Task: estimate the r2SCAN result for LaFeAl3 intermetallic in Pm-3m.
Answer: wavelength (dip in reflectance) 420 nm and reflectance (dip in reflectance) 43 %

Q: What does r2SCAN+rVV10 give for La6P2SeTe3 in C2/m?
A: The wavelength (dip in reflectance) is 680 nm and the reflectance (dip in reflectance) is 10 %.

Task: estimate the r2SCAN result for the calcium yttrium arsenide CaY2As2 in P4/mbm.
Answer: wavelength (dip in reflectance) 440 nm and reflectance (dip in reflectance) 31 %

Task: estimate the r2SCAN result for Y2Pt4InAl3 intermetallic in P-4m2.
Answer: wavelength (dip in reflectance) 440 nm and reflectance (dip in reflectance) 33 %

Task: estimate the r2SCAN result for LaIrGa intermetallic in P-62m.
Answer: wavelength (dip in reflectance) 570 nm and reflectance (dip in reflectance) 48 %

Q: What does r2SCAN+rVV10 give for the francium niobium telluride FrNbTe3 in P6_3mc?
A: The wavelength (dip in reflectance) is 510 nm and the reflectance (dip in reflectance) is 23 %.

Q: What does r2SCAN+rVV10 give for CaHfSe3 in P63/mmc?
A: The wavelength (dip in reflectance) is 740 nm and the reflectance (dip in reflectance) is 25 %.

Q: What does r2SCAN give for Y6CuAu5 intermetallic in Cmmm?
A: The wavelength (dip in reflectance) is 430 nm and the reflectance (dip in reflectance) is 30 %.

Task: estimate the r2SCAN result for Ta4Ir5Ga intermetallic in Pmmm.
Answer: wavelength (dip in reflectance) 720 nm and reflectance (dip in reflectance) 42 %

Q: What does r2SCAN give for Y2MnGa6 intermetallic in Fm-3m?
A: The wavelength (dip in reflectance) is 530 nm and the reflectance (dip in reflectance) is 52 %.

Q: What does r2SCAN+rVV10 give for the yttrium antimonide YSb2 in Cmce?
A: The wavelength (dip in reflectance) is 470 nm and the reflectance (dip in reflectance) is 42 %.